Crystal	Symmetry	Theory	Result
tetragonal CHf₄MoN₄	I4mm	MS0	unit cell volume (20 atoms) 227.1 Å³
trigonal AlGa₃N₂P₂	P3m1	DFT (PBEsol)	unit cell volume (8 atoms) 123.8 Å³
L11 NiCu	R-3m	MACE-MPA-0 (machine-learned potential)	unit cell volume (hexagonal axes) 68.20 Å³; number of formula units Z 3; volume per atom 11.37 Å³
monoclinic AgCaCl₄Cu	C2/m	r2SCAN meta-GGA	unit cell volume 668.6 Å³; number of formula units Z 4
tetragonal Ga₄Ge₂LaRh	P4/mmm	r2SCAN meta-GGA	unit cell volume 152.4 Å³; number of atoms in the cell 8
monoclinic Br₃Cs₂I₂In₃	C2/m	HSE06 hybrid DFT	unit cell volume 914.2 Å³; number of atoms in the cell 20
Zn2ZrO4	Imma	DFT (PBEsol)	unit cell volume 329.0 Å³; number of formula units Z 4
Al4ZrGeSe10	Amm2	SevenNet-0 (machine-learned potential)	unit cell volume 803.6 Å³; number of formula units Z 2